Calculated properties

According to SevenNet-l3i5 (machine-learned potential), Cd8S2Te3Se3 [P1] has a cell volume V of 498.7 Å³, a number of formula units Z of 1 and a volume per atom of 31.17 Å³.

According to r²SCAN, Tm4BS3 [R-3m, no. 166] has a volume of the conventional unit cell (hexagonal axes, 24 atoms) of 471.6 Å³.

According to r²SCAN, NaCa3Mn4Te8 [P-3m1] has a volume of the conventional unit cell (16 atoms) of 451.7 Å³.

According to PBE, CoPd2Pt [Cm] has a volume of the unit cell (Z = 2) of 115.8 Å³.

At the HSE06 level, PdAuSn4 [P4/mmm] shows a unit cell volume (Z = 1) of 143.5 Å³.

According to r²SCAN, Li2Ba7Pb2P12O40 [P-1, no. 2] has a cell volume V of 911.3 Å³, a number of atoms in the cell of 63 and a volume per atom of 14.46 Å³.

According to SOGGA, Mn2CoNi3 [Cmmm, no. 65] has a unit cell volume (12 atoms) of 128.7 Å³.

According to PBEsol, CsRbTlInO4 [P2/m, no. 10] has a conventional cell volume (Z = 1) of 133.1 Å³.

At the PBE level, Fe3Co2Pd [Cmmm, no. 65] shows a unit cell volume (12 atoms) of 149.0 Å³.

According to r²SCAN, La2CoSn [R3m] has a cell volume V (hexagonal axes, Z = 3) of 306.3 Å³.

At the r²SCAN+rVV10 level, HgBe3O4 [Pca2_1, no. 29] shows a unit cell volume of 562.6 Å³, a number of atoms in the cell of 64 and a volume per atom of 8.790 Å³.

According to r²SCAN, MgZnSSe [P6_3mc, no. 186] has a cell volume of 181.7 Å³ and a number of atoms in the cell of 8.